DFT results

Q: What does DFT (r2SCAN) give for Cs10CaSn12 (space group I-43m)?
A: The bulk modulus B is 16 GPa.

Q: What does DFT (r2SCAN) give for Ba2ScZn3Sn4 (space group P-4m2)?
A: The bulk modulus B is 49 GPa.

Q: What does DFT (r2SCAN) give for SrCa2Au4 (space group Immm)?
A: The bulk modulus B is 55 GPa.

Q: What does DFT (r2SCAN) give for ScTi2C2N (space group I4/mmm)?
A: The bulk modulus B is 239 GPa.

Q: What does DFT (r2SCAN) give for AgGa2AsS2 (space group Cmc21)?
A: The bulk modulus B is 67 GPa.

Q: What does DFT (r2SCAN) give for PrB2O4Cl (space group P-1)?
A: The bulk modulus B is 83 GPa.

Task: estimate the DFT (r2SCAN) result for LaMg2Cu (space group Cmcm).
Answer: bulk modulus B 49 GPa

Task: estimate the DFT (r2SCAN) result for Nb5WMn4 (space group P4/mmm).
Answer: bulk modulus B 231 GPa

Q: What does DFT (r2SCAN) give for HfZrCS (space group P-3m1)?
A: The bulk modulus B is 178 GPa.

Task: estimate the DFT (PBEsol) result for Ba4SnP (space group P4/mmm).
Answer: bulk modulus B 26 GPa

Task: estimate the r2SCAN+rVV10 result for Sr3Ca2P3 (space group P6_3/mcm).
Answer: bulk modulus B 46 GPa

Q: What does r2SCAN+rVV10 give for cubic K2TeBr6?
A: The bulk modulus B is 17 GPa.

Q: What does PET-OMAD-S (machine-learned potential) give for TaMoW2 (space group Fm-3m)?
A: The bulk modulus B is 260 GPa.

Q: What does DFT (r2SCAN) give for TcCd8Zn7Si16P32 (space group C2)?
A: The bulk modulus B is 89 GPa.

Task: estimate the PBEsol+D3 result for LiInO2 (space group R-3m).
Answer: bulk modulus B 103 GPa

Task: estimate the DFT (PBEsol) result for VGeO4 (space group I-4).
Answer: bulk modulus B 17 GPa

Task: estimate the DFT (r2SCAN) result for YCuSb2 (space group P4/nmm).
Answer: bulk modulus B 76 GPa

Q: What does r2SCAN+U give for Cu6TiGeTa6O22 (space group R-3)?
A: The bulk modulus B is 219 GPa.

Task: estimate the DFT (r2SCAN) result for Pd4Pt2Au (space group C2/m).
Answer: bulk modulus B 195 GPa

Q: What does r2SCAN+rVV10 give for Ag(PF6)2 (space group P-1)?
A: The bulk modulus B is 24 GPa.

Task: estimate the DFT (r2SCAN) result for LaYSeS (space group R3m).
Answer: bulk modulus B 82 GPa

Task: estimate the PET-OMat-S (machine-learned potential) result for V6Cu3Ag (space group Amm2).
Answer: bulk modulus B 157 GPa

Q: What does DFT (r2SCAN) give for Sc4C2SbSe (space group P-6m2)?
A: The bulk modulus B is 114 GPa.

Q: What does DFT (r2SCAN) give for AuSn2S (space group R-3m)?
A: The bulk modulus B is 66 GPa.

Q: What does rVV10 give for C16 Zr2Ni (space group I4/mcm)?
A: The bulk modulus B is 121 GPa.
In the lab, it shows a bulk modulus of 119 GPa (CuAl2 (C16) type, extrapolated to 0 K).

Task: estimate the DFT (r2SCAN) result for Cu6Zn2Ge (space group P-1).
Answer: bulk modulus B 139 GPa

Q: What does DFT (PBEsol) give for CaLa2Ga3 (space group P4/mmm)?
A: The bulk modulus B is 52 GPa.

Task: estimate the DFT (r2SCAN) result for HoGa2 (space group P6/mmm).
Answer: bulk modulus B 85 GPa

Task: estimate the DFT (r2SCAN) result for NbRhPdAu (space group I-4m2).
Answer: bulk modulus B 226 GPa

Q: What does DFT (r2SCAN) give for Hf2GeAs (space group P4/mmm)?
A: The bulk modulus B is 129 GPa.

Q: What does DFT (r2SCAN) give for BaCaLaSbO6 (space group P-1)?
A: The bulk modulus B is 128 GPa.

Task: estimate the DFT (r2SCAN) result for Y3SiN (space group Cmcm).
Answer: bulk modulus B 96 GPa